## Au4In (space group I4/m)
BEEF-vdW results
atomic volume: 19 Å^3/atom